First-principles data

[r2SCAN+rVV10] RbK2MgBr5 in Immm: nearest-neighbour Mg–Br distance = 2.56 Å, nearest-neighbour K–Br distance = 3.18 Å, nearest-neighbour Rb–Br distance = 3.75 Å
[r2SCAN+rVV10 with HSE06 band edges] monoclinic HfI4 in C2/c, point defect Nb_{Hf} (remark: further charges may be stable): zero-phonon transition energy for electron capture by the q = +1 defect = 1.91 eV, lattice reorganization energy λ (e⁻ capture, initial q = +1) = 0.19 eV, average phonon energy ⟨ħω⟩ for electron trapping at a defect of charge +1 = 19 meV, lower limit of the Huang-Rhys parameter for electron capture at q = +1 = 10.3, classical ΔEb for nonradiative electron capture at charge +1 = 3.83 eV, PL band maximum ħω_max for radiative capture of a CBM electron in charge state +1 = 1.71 eV
[r2SCAN] orthorhombic LiNdSn2 in Cmcm: density of states at the Fermi energy = 0.26 per eV per atom
[HSE06] orthorhombic Au3SbBi2(100) surface in Cmcm, 20.4 Å film: workfunction = 4.28 eV
[r2SCAN] trigonal LaYRu2Ga2 in P-3m1: real dielectric function ε1(633 nm) = -8.6, imaginary part of the dielectric constant at a wavelength of 633 nm = 25
[r2SCAN] tetragonal Y2IrPd in P4/mmm: real dielectric function ε1(633 nm) = -5.4, imaginary part of the dielectric constant at a wavelength of 633 nm = 9.1
[r2SCAN+rVV10] trigonal SiO2 (10-10)/SiC (110) (F-43m) interface: minimum atom–atom distance between film and substrate = 1.51 Å
[r2SCAN shifted to the HSE06 gap with spin–orbit coupling] monoclinic Na3BiSc2Se6 in C2/m: E_onset (direct absorption, α = 1/μm) = 2.81 eV, computed E_onset − Eg = 0.10 eV, E_onset (direct absorption, α = 10/μm) = 2.81 eV, direct absorption coefficient at 589 nm = 0.00 per μm, photovoltaic efficiency limit of a 0.5 μm film from direct optical transitions = 6.7 %
[r2SCAN+rVV10] CsLiTl2Se2 in Pmc21: computed direct band gap with SOC = 1.59 eV
[r2SCAN+rVV10] NdTe (100)/TaP (001) interface: minimum atom–atom distance between film and substrate = 2.80 Å, contact potential difference Φ(NdTe) − Φ(TaP) = -1.40 eV
[r2SCAN] orthorhombic ZrPSe in Immm: lightness (L*) = 69, CIE a* = -1, colour coordinate b* = -6, chroma (C*ab) = 6
[r2SCAN+rVV10] Ca2Zr2BiSb in P4mm: partial DOS of Ca 3d states at EF per eV and Ca atom = 0.063, partial DOS of Zr 4d states at EF per eV and Zr atom = 0.65, partial DOS of Bi 6s states at EF per eV and Bi atom = 0.002, partial DOS of Bi 6p states at EF per eV and Bi atom = 0.025, partial DOS of Sb 5s states at EF per eV and Sb atom = 0.002, partial DOS of Sb 5p states at EF per eV and Sb atom = 0.027
[r2SCAN+rVV10] Ba2ScBi2 in Ibam: bulk modulus B0 = 32 GPa
[r2SCAN] orthorhombic Y2ScAg in Imm2: shear modulus = 30.9 GPa, Young modulus = 77.9 GPa, Poisson ratio = 0.26, density = 5.18 g/cm3, bulk modulus of elasticity = 54.0 GPa, universal anisotropy index A^U = 0.19
[HSE06] monoclinic HfO2 in P21/c, S on O's site next to Ti on Hf's site (remark: S_O–Ti_Hf(+6) may not be converged; the host may rearrange around S_O–Ti_Hf(+6)): (4+/6+) charge transition level above the VBM = 0.80 eV, (4+/6+) charge transition level below the CBM = 4.89 eV
[r2SCAN+rVV10] Pt(001) on Li2O(111) (antifluorite structure): metal–substrate distance = 1.95 Å
[r2SCAN] cubic VW3 in Fm-3m: density = 16.44 g/cm3, signed distance to the hull of all other phases (positive above) = -2 meV per atom, cohesive energy (E_coh) = 7.24 eV/atom, DOS at the Fermi level = 0.39 per eV per atom
[r2SCAN] monoclinic YMg11In in C2/m (remark: metallic, and in good metals electrons carry most of the heat): ratio of bulk to shear moduli (K/G) = 1.34, longitudinal wave speed cL = 5.77 km/s, transverse sound velocity = 3.53 km/s, average sound velocity = 3.90 km/s, Debye temperature θD = 406 K, amorphous limit of the lattice thermal conductivity = 0.87 W/(m K)
[HSE06 with spin–orbit coupling] triclinic Na2UW2O10 in P-1, hole transport (remark: The holes are so heavy that they may hop rather than move in bands, which the calculation assumes): highest power factor normalised by the relaxation time at 300 K = 4.8 ×10¹⁰ W/(m K² s), highest power factor normalised by the relaxation time at 600 K = 5.4 ×10¹⁰ W/(m K² s), highest power factor normalised by the relaxation time at 900 K = 5.4 ×10¹⁰ W/(m K² s)
[r2SCAN+U+rVV10] trigonal CsW3Br3Cl4 in P-31c, at 300 K: lattice thermal conductivity (kL) = 0.29 W/(m K), lattice thermal conductivity κ_pure of isotopically pure material = 0.30 W/(m K), lattice thermal conductivity at a grain size of 100 nm = 0.27 W/(m K), phonon thermal diffusivity = 0.22 mm²/s, CV per unit volume = 1.33 MJ/(m³ K), heat-capacity-weighted anharmonic linewidth-to-frequency ratio in percent = 3.9
[r2SCAN] CrO(SeO4) in P-1, at 300 K: median phonon group velocity (heat-carrying modes, κ_max direction) = 2.8 km/s, median τph (heat carriers, highest-κ direction) = 5.5 ps
[PBEsol+DMFT] monoclinic Na2Pd3 in C2/m: largest long-lived d-shell local moment in the paramagnetic state = 0.043 μB, maximum short-time (τ = 0) d-shell moment = 0.567 μB, quasiparticle mass renormalisation = 1.062
[r2SCAN] hexagonal YPd2Ga3(0001) surface in P6/mmm, terminated by YPd2 over 3 Ga: workfunction = 4.09 eV
[LDA] orthorhombic Mo2IrNi in Pmmm (remark: doubtful: it includes the strain energy of another functional's geometry): E_f = -0.15 eV/atom